Computed values

r2SCAN run on Fe-Pt-Au compound FePt3Au2 (space group C2/m) finished: volume of the unit cell = 187.5 Å³, number of formula units Z = 2
r²SCAN+U run on Sr3AcFe2O8 (strontium actinium iron oxide) (space group Amm2) finished: volume of the unit cell = 383.0 Å³, number of atoms in the cell = 28
LDA run on white tin (Sn) finished: volume of the unit cell = 104.1 Å³, number of atoms in the cell = 4
r2SCAN run on Ba-Zn compound Ba2Zn3 (space group P-3m1) finished: volume of the unit cell = 163.7 Å³, number of atoms in the cell = 5, volume per atom = 32.74 Å³
r2SCAN run on Mo8Ru (space group I4/mmm) finished: volume of the unit cell (Z = 2) = 278.2 Å³
PET-OMat-S (machine-learned potential) run on Mn-Os-Al compound MnOsAl (space group P4/nmm) finished: volume of the unit cell (6 atoms) = 77.10 Å³, volume per atom = 12.85 Å³
r²SCAN+rVV10 run on AgCu2I3 (silver copper iodide) (space group Cmme) finished: volume of the unit cell (24 atoms) = 678.2 Å³
r2SCAN run on GdPd3As2 (gadolinium palladium arsenide) (space group C2/m) finished: volume of the unit cell (Z = 6) = 644.0 Å³
r2SCAN run on CeCoH5 (space group Cmcm) finished: volume of the unit cell = 244.2 Å³, number of atoms in the cell = 28, volume per atom = 8.720 Å³
r2SCAN run on RbK4Ag3F12 (rubidium potassium silver fluoride) (space group Im-3) finished: volume of the unit cell (40 atoms) = 753.2 Å³, volume per atom = 18.83 Å³
PET-OMat-S (machine-learned potential) run on KRb2TiCl6 (potassium rubidium titanium chloride) (space group R-3) finished: volume of the unit cell (hexagonal axes, Z = 3) = 948.7 Å³
vdW-DF3-opt2 run on RhPd (space group P3m1) finished: volume of the unit cell (4 atoms) = 57.61 Å³
r2SCAN run on ErIr2Si2 (space group I4/mmm) finished: volume of the unit cell (Z = 2) = 161.6 Å³
PET-OMat-S (machine-learned potential) run on W-Cu compound W5Cu (space group Cmmm) finished: volume of the unit cell (Z = 2) = 188.2 Å³, volume per atom = 15.68 Å³
r2SCAN run on ScMoB2 (scandium molybdenum boride) (space group Pnma) finished: volume of the unit cell (16 atoms) = 191.5 Å³, volume per atom = 11.97 Å³
r2SCAN run on CuGe12Si16P3 (space group P1) finished: volume of the unit cell (32 atoms) = 661.8 Å³, volume per atom = 20.68 Å³